DFT results

At the HSE06+D3(BJ) level, a sheet of AsP3 in Cm (2 monolayers) shows a calculated minimum direct band gap of 1.739 eV.
According to DFT (r2SCAN), Ca4NiIr3O14 in R-3m has a net magnetization of 0.22 μB/atom.